First-principles data

Within r2SCAN meta-GGA, BaLaN4 (C2) is found to have a density of electronic states at εF of 0.53 per eV per atom.

Within r2SCAN meta-GGA, Ti2Ir2Au (P4/mbm) is found to have a computed band-gap energy of 0.00 eV.

ScPd3 (110) on a cubic GaN (110) substrate was studied in r²SCAN+rVV10, where its minimum interfacial distance equals 2.14 Å and its interfacial dipole equals -0.532 eV.

Within r²SCAN+rVV10, NbRu (101) on a ZrN (100) substrate is found to have a work per unit area to separate the interface into two free surfaces of 2.80 J/m², a minimum interfacial distance of 2.22 Å and a work function difference (NbRu minus ZrN) of 2.35 eV.